Computed values

- Al₇As₃Bi₄ (R3m): PBEsol unit cell volume (hexagonal axes) 1170 Å³, number of atoms in the cell 42, volume per atom 27.86 Å³
- iron tetraphosphide (C222₁): r2SCAN+rVV10 volume of the unit cell 279.6 Å³, number of atoms in the cell 20
- CrFe2GaGe2 (Cmmm): r2SCAN unit cell volume 364.1 Å³, number of formula units Z 4
- zirconium diphosphide (Pnma): r2SCAN unit cell volume 202.1 Å³, number of atoms in the cell 12